- NaAl(CO3)(OH)2 (Imma), holes: HSE06 with spin–orbit coupling (remark: The holes are so heavy that they may hop rather than move in bands, which the calculation assumes) Seebeck coefficient (1e+18 cm⁻³ doping, 600 K) 812 uV/K, Seebeck coefficient (1e+19 cm⁻³ doping, 600 K) 614 uV/K, Seebeck coefficient (1e+20 cm⁻³ doping, 600 K) 415 uV/K, Seebeck coefficient (1e+21 cm⁻³ doping, 600 K) 216 uV/K
- La2YFe9 (R-3m), neutral V_Fe (site 2 of 3), supercell of 36 atoms: DFT (PBEsol) electronic DOS in a window of about ±0.4 eV centered on the Fermi energy 1.093 states/eV per atom, near-EF spin polarization -33.60 %, total spin magnetic moment of the cell 50.76 μ_B, largest single-site spin moment (m_max) 2.316 μ_B
- Nd2BiO2 (I4/mmm): DFT (r2SCAN) N(EF) including spin-orbit coupling 0.16 per eV per atom
- SrCuSn3 (I4mm), on the lattice of SrCuGe3: DFT (PBEsol) intrinsic resistivity at 300 K 13.0 micro-ohm cm
- ZnGa2TeS3 (P1): DFT (r2SCAN) electric field gradient Vzz at Zn -1.20 ×10²¹ V/m², asymmetry parameter η of the Zn EFG tensor 0.82, magnitude of CQ(Zn) 3.54 MHz, maximum zinc nuclear quadrupole resonance (NQR) frequency 0.964 MHz, electric field gradient Vzz at Te -30.6 ×10²¹ V/m², asymmetry parameter η of the Te EFG tensor 0.57
- ZrPtPd2 (P4/mmm), Na_Zr, sublattice concentration 1/8: r2SCAN+SOC (remark: doubtful: the average over energy may be far from the value at the Fermi level itself, and can even change the other way) electronic DOS in a window of about ±0.4 eV centered on the Fermi energy 0.314 states/eV per atom
- AlSc2Zr (P4/mmm), lattice fixed to that of MgSc2Zr: HSE12s+SOC calculated bandgap 0.00 eV
- GaB3N3As (R3m), lattice fixed to that of AlB3N3As: DFT (r2SCAN) electronic DOS in a window of about ±0.2 eV centered on the Fermi energy 0.081 states/eV per atom